Simulation summary

Compound  Symmetry  Theory  Result
GaAlSb2  P3m1  DFT-PBEsol  volume of the conventional unit cell 115.5 Å³; number of formula units Z 1
delafossite silver ferrite  R-3m  r²SCAN+U  volume of the conventional unit cell (hexagonal axes) 149.8 Å³; number of formula units Z 3
BaSrSc2Se6  Cm  MACE-MPA-0+D3(BJ) (machine-learned potential)  volume of the conventional unit cell 561.8 Å³; number of formula units Z 2; volume per atom 28.09 Å³
Al3Ga3PAs5  R3  DFT-HSE06  volume of the conventional unit cell (hexagonal axes) 807.5 Å³; number of atoms in the cell 36
CoNi3Cu2  P4mm  EAM (force field)  volume of the conventional unit cell (6 atoms) 67.38 Å³
bromine  Cmce  r²SCAN+rVV10  volume of the conventional unit cell (8 atoms) 243.9 Å³
Mo5CuAl4  P4/mmm  DFT-PBEsol  volume of the conventional unit cell 146.7 Å³; number of atoms in the cell 10
CaLu2ZrCu4  R-3m  MACE-MPA-0 (machine-learned potential)  volume of the conventional unit cell (hexagonal axes, 24 atoms) 474.3 Å³
ThOs  Pm-3m  DFT-PBE  volume of the conventional unit cell (Z = 1) 45.40 Å³; volume per atom 22.70 Å³
cupric sulfide  F-43m  SCAN+rVV10  volume of the conventional unit cell 135.1 Å³; number of formula units Z 4
CuAu-I ordered InGaAs2  -  DFT-PBE  volume of the conventional unit cell (4 atoms) 107.2 Å³
VCrMnGe  F-43m  DFT-r2SCAN  volume of the conventional unit cell (Z = 4) 197.8 Å³